First-principles data

Formula, Symmetry, Theory, Result
F2OSb2Sr2Ti2, I4/mmm, r²SCAN, unit cell volume (18 atoms) 353.9 Å³
NiAs-type IrSb, -, PBEsol, cell volume V (4 atoms) 77.23 Å³
Ca2SiTe4, P21/m, PBEsol, volume of the unit cell (14 atoms) 429.6 Å³; volume per atom 30.69 Å³
CdH6IrNa, F-43m, PBEsol, volume of the conventional unit cell 328.3 Å³; number of formula units Z 4
O6Pb2TeZn, R3, r²SCAN, conventional cell volume (hexagonal axes) 388.8 Å³; number of formula units Z 3
Al2N5Sc2Y, Imm2, r2SCAN+rVV10+SOC, volume of the conventional unit cell 218.4 Å³; number of atoms in the cell 20
PbHgS2, P4/mmm, LDA, conventional cell volume 89.58 Å³; number of atoms in the cell 4
AlPt2, P6_3/mmc, r2SCAN+SOC, unit cell volume (Z = 2) 88.24 Å³
IInLiP, R3m, PET-OMat-S (machine-learned potential), "unit cell volume (hexagonal axes, 12 atoms) 319.4 Å³"
HfTiSi2O8, I-4m2, LAK, volume of the conventional unit cell 248.4 Å³; number of formula units Z 2; volume per atom 10.35 Å³
AgCu3Ti2, P-6m2, optB88-vdW, conventional cell volume (6 atoms) 85.74 Å³
MgIrIn4, I4/mcm, r²SCAN, conventional cell volume (Z = 4) 519.8 Å³